First-principles data

HfS₂(0001)/zinc-blende BN(100), lattice match 2
functional: r2SCAN+rVV10 with HSE06 band edges
valence band offset (HfS₂ relative to BN): -0.186 eV
conduction band offset (HfS₂ relative to BN): -4.13 eV

CrN2 (space group P-6m2)
functional: DFT-r2SCAN
wavenumber of the most intense Raman band: 1157 cm-1
percent area of the most intense Raman band: 93
Raman scattering efficiency S of the strongest mode: 94000 ×10⁻⁹ per cm per sr
Raman efficiency (total): 100000 ×10⁻⁹ per cm per sr
isotropic average of the electronic dielectric tensor: 20.69

tetragonal Tl₂SeI₄ (space group I4/mmm)
functional: DFT (LDA)
average volume per atom: 36.6 Å³ per atom

delafossite PdCoO₂, Ca_Co defect, sublattice concentration 1/7
functional: DFT (LDA)
remark: doubtful
average DOS within approximately ±0.4 eV of the Fermi level: 0.564 states/eV per atom

trigonal Tl₆Ge₂O₇ (space group P3̄)
functional: DFT-r2SCAN
electron occupation of the 4p subshell per germanium atom: 1.0
Ge 4p-band center vs. VBM (occupied states): -4.71 eV
electron occupation of the 2p subshell per oxygen atom: 5.0
O 2p-band center vs. VBM (occupied states): -3.08 eV

tetragonal BaY₂O₂ (barium yttrium oxide) (space group I4/mmm)
functional: r2SCAN+rVV10
Δa/a (%) per 1% ΔV/V: 0.28
percentage change in lattice constant c for a volume change of 1%: 0.45

hexagonal Hf-Zr compound Hf₅Zr (space group P6̄2m)
functional: DFT-r2SCAN
main component Vzz of the EFG tensor at Zr: 5.02 ×10²¹ V/m²
Zr quadrupolar asymmetry parameter ηQ: 0.00
size of the Zr NMR quadrupolar coupling CQ: 21.4 MHz
max. NQR freq. (Zr): 6.41 MHz

CaTaVO6 (space group Cm)
functional: PBEsol+U
remark: doubtful: it includes the strain energy of another functional's geometry
ΔH_mix relative to CaV₂O₆ (C2/m) and CaTa₂O₆ (C2/m): 1.756 meV per atom

monoclinic Mg₂ZnTe₃ (magnesium zinc telluride) (space group Cc), Hᵢ defect
functional: r2SCAN+rVV10 with HSE06 band edges
(+1/-1) defect level above the top of the valence band: 1.19 eV
(+1/-1) defect level below the bottom of the conduction band: 1.74 eV

trigonal RbNaSeO₃ (space group P3̄m1)
functional: DFT-r2SCAN
in-plane electron effective mass m*ab: 1.2 m_0
electron effective mass along the c axis: 1.4 m_0

tetragonal Pt-Cu compound PtCu₂ (space group I4₁/amd)
functional: DFT-r2SCAN
density of states at the Fermi level: 0.50 per eV per atom

orthorhombic CoNiB₂ (cobalt nickel boride) (space group Amm2), 4 GPa
functional: r2SCAN+rVV10
average volume per atom: 7.6 Å³ per atom

orthorhombic TiMoGe₂Si₂ (space group Amm2)
functional: r2SCAN+SOC
average volume per atom: 14.5 Å³ per atom

hexagonal trisodium bismuthide (space group P6₃/mmc)
functional: r2SCAN with spin–orbit coupling
remark: The undoped crystal's own electrons and holes change the coefficient by 10 μV/K or more up to 10¹⁹ per cm³ at 300 K, up to 10²⁰ at 600 K and up to 10²⁰ at 900 K, and the second set's often at heavier doping and lower temperature too. Those values, of which some even have their sign reversed, hang on the gap, and on giving electrons and holes the same relaxation time. r2SCAN can close a real gap
Sa (undoped, 300 K): -31 μV/K
Sa (undoped, 600 K): -36 μV/K
Sa (undoped, 900 K): -39 μV/K
intrinsic Scc(600 K): -102 μV/K
intrinsic Scc(900 K): -103 μV/K

orthorhombic Pd-In-Al compound Pd₈In₂Al (space group Immm)
functional: DFT-r2SCAN
Fermi-level DOS projected onto Pd 4d orbitals (per eV per Pd atom): 0.19
Fermi-level DOS projected onto In 5s orbitals (per eV per In atom): 0.063
Fermi-level DOS projected onto In 5p orbitals (per eV per In atom): 0.33
Fermi-level DOS projected onto Al 3p orbitals (per eV per Al atom): 0.32

Mg2NiRh5B2 (space group P4/mbm)
functional: DFT-r2SCAN
size of the Ni NMR quadrupolar coupling CQ: 7.41 MHz
max. NQR freq. (Ni): 3.71 MHz
main component Vzz of the EFG tensor at B: 0.37 ×10²¹ V/m²
B quadrupolar asymmetry parameter ηQ: 0.30
size of the B NMR quadrupolar coupling CQ: 0.363 MHz
max. NQR freq. (B): 0.184 MHz

hexagonal Pu-Ga compound PuGa₂ (space group P6/mmm)
functional: DFT-r2SCAN
electron occupation of the 6d subshell per plutonium atom: 2.5
centre of gravity of the occupied Pu 6d states with respect to the Fermi energy: -3.21 eV
electron occupation of the 5f subshell per plutonium atom: 5.5
centre of gravity of the occupied Pu 5f states with respect to the Fermi energy: -0.94 eV
electron occupation of the 4s subshell per gallium atom: 0.9
centre of gravity of the occupied Ga 4s states with respect to the Fermi energy: -6.74 eV

Sn3Pb3C4Ge2 (space group Pmm2), -3% uniaxial strain along [100], other dimensions held
functional: DFT-PBEsol
average DOS within approximately ±0.4 eV of the Fermi level: 0.191 states/eV per atom
strain energy: 9.131 meV per atom
uniaxial stress (+ tensile, − compressive): -4.425 GPa

Ga7S10 (space group R32)
functional: DFT-r2SCAN
rate of change of the band gap with pressure: 95.7 meV/GPa
calculated band gap volume deformation potential: -2.55 eV
calculated aV (lowest direct gap): -2.53 eV
modulus of hydrostatic compression: 26.6 GPa

hexagonal La-Mn-Rh compound LaMn₂Rh₃ (space group P6/mmm)
functional: DFT-r2SCAN
dNN(Mn–Rh): 2.56 Å
dNN(La–Mn): 3.18 Å

orthorhombic Cu₂CdSiTe₂Se₂ (space group Fmm2)
functional: r2SCAN+rVV10
11 component of the elastic stiffness tensor in Voigt notation: 101 GPa
12 component of the elastic stiffness tensor in Voigt notation: 33.9 GPa
13 component of the elastic stiffness tensor in Voigt notation: 53.4 GPa
22 component of the elastic stiffness tensor in Voigt notation: 106 GPa
23 component of the elastic stiffness tensor in Voigt notation: 50.5 GPa
33 component of the elastic stiffness tensor in Voigt notation: 77.9 GPa

monoclinic VSi₂C₃ (space group Cm)
functional: optB86b-vdW
average DOS within approximately ±0.4 eV of the Fermi level: 0.413 states/eV per atom
spin polarisation in the vicinity of the Fermi level: 42.50 %
largest atomic spin magnetic moment: 0.866 Bohr magnetons

monoclinic VSb(SeO₃)₄ (space group P2₁/c)
functional: DFT-r2SCAN
main component Vzz of the EFG tensor at V: 7.67 ×10²¹ V/m²
V quadrupolar asymmetry parameter ηQ: 0.34
size of the V NMR quadrupolar coupling CQ: 9.65 MHz
max. NQR freq. (V): 2.04 MHz
main component Vzz of the EFG tensor at Sb: -5.07 ×10²¹ V/m²
Sb quadrupolar asymmetry parameter ηQ: 0.30

monoclinic Y₆AlTe₅ (yttrium aluminum telluride) (space group C2/m)
functional: r2SCAN+rVV10
calculated Eg: 0.00 eV